Calculated properties

tetragonal FeCo8 (space group I4/mmm) by DFT-r2SCAN => volume of the conventional unit cell 197.3 Å³, number of atoms in the cell 18
Sr2C7P (space group P-1) by DFT-r2SCAN => cell volume V (Z = 2) 310.2 Å³, volume per atom 15.51 Å³
ZrAl3-type Pd3In (space group I4/mmm) by DFT-r2SCAN => cell volume 255.6 Å³, number of atoms in the cell 16
monoclinic Pd2CoSn4 (space group C2/m) by MACE-MPA-0 (machine-learned potential) => cell volume V (Z = 2) 286.4 Å³
La5YAu4Ag2 (space group I4mm) by PET-OMat-S (machine-learned potential) => cell volume (Z = 2) 645.0 Å³
tetragonal KLiTe (space group P4/nmm) by DFT (LDA) => unit cell volume (Z = 2) 164.4 Å³
K2Cd2OSe2 (space group C2/m) by MS-PBEl => unit cell volume (Z = 2) 377.7 Å³
monoclinic Ba2GeSb2 (space group P2_1/c) by r2SCAN+rVV10 => cell volume V (20 atoms) 725.6 Å³
CsCuO (space group Cmcm) by r2SCAN+rVV10 => unit cell volume (12 atoms) 302.3 Å³, volume per atom 25.19 Å³
tetragonal WSe2O (space group P4/mmm) by DFT (LDA) => unit cell volume (4 atoms) 90.08 Å³
hexagonal Hf3Ir2PdAl3 (space group P-62m) by DFT-r2SCAN => volume of the unit cell (Z = 1) 153.4 Å³
rhombohedral Y3Se2SF3 (space group R32) by DFT-r2SCAN => cell volume (hexagonal axes, Z = 3) 480.8 Å³, volume per atom 17.81 Å³
monoclinic Y2MgSiO6 (space group P2_1/c) by DFT-r2SCAN => volume of the conventional unit cell (Z = 2) 206.8 Å³, volume per atom 10.34 Å³
chalcopyrite NaPN2 (space group I-42d) by DFT-r2SCAN => volume of the conventional unit cell 172.5 Å³, number of formula units Z 4
Mg2Al2Se5 (space group P-3m1) by r2SCAN+rVV10 => unit cell volume (9 atoms) 208.3 Å³
tetragonal Ti3Ru2Cu (space group P4/mmm) by PET-OMAD-S (machine-learned potential) => volume of the unit cell (6 atoms) 84.64 Å³
rhombohedral Ge3Sn4 (space group R3m) by GFN1-xTB (tight binding) => unit-cell volume (hexagonal axes, 42 atoms) 1235 Å³
triclinic HfSnGeSiO8 (space group P-1) by DFT (LDA) => volume of the conventional unit cell 122.6 Å³, number of formula units Z 1, volume per atom 10.22 Å³
cubic Cd4SnSiO8 (space group F-43m) by SevenNet-0 (machine-learned potential) => cell volume V (56 atoms) 747.8 Å³
rhombohedral Al4BAs4Sb (space group R3m) by DFT-PBEsol => unit cell volume (hexagonal axes) 666.3 Å³, number of atoms in the cell 30
trigonal Hg4SSeTe2 (space group P3m1) by DFT-r2SCAN => unit-cell volume 253.6 Å³, number of formula units Z 1
CuAu-ordered GaAlN2 (space group P-4m2) by PET-OMAD-S (machine-learned potential) => unit cell volume 43.72 Å³, number of formula units Z 1
tetragonal TaFeIr2 (space group I-4m2) by DFT-r2SCAN (remark: not the ground state) => unit cell volume (Z = 2) 116.7 Å³
monoclinic InCl3 (space group C2/m) by r2SCAN+D4 => volume of the conventional unit cell (16 atoms) 430.2 Å³
hexagonal TiC (space group P-6m2) by PET-OMat-S (machine-learned potential) => unit cell volume (2 atoms) 21.53 Å³
Hf4Zn2In5 (space group P2/m) by DFT-PBEsol => conventional cell volume (11 atoms) 218.9 Å³, volume per atom 19.90 Å³
tetragonal RuSn2 (space group I4/mcm) by SevenNet-l3i5 (machine-learned potential) => cell volume V (12 atoms) 240.9 Å³
tetragonal ZrSe2 (space group P4_2/nmc) by DFT-PBE => unit cell volume 145.6 Å³, number of atoms in the cell 6
CoS (space group P4/nmm) by r2SCAN+D3(BJ) => unit cell volume (Z = 2) 62.52 Å³
orthorhombic CaZnO2 (space group Pmmn) by optB88-vdW => volume of the unit cell (Z = 2) 95.38 Å³
CdIn32Sn8S31 (space group P1) by DFT-r2SCAN => unit-cell volume (72 atoms) 1971 Å³
Ti2GeO (space group R3m) by r2SCAN-L => cell volume V (hexagonal axes, 12 atoms) 153.9 Å³